Simulation summary

Ga₂S₃ in Cm was studied in r²SCAN, where its unit cell volume equals 1543 Å³ and its number of atoms in the cell equals 70. CdSiAs₂ in Pna2₁ was studied in r2SCAN+rVV10, where its cell volume (16 atoms) equals 379.7 Å³.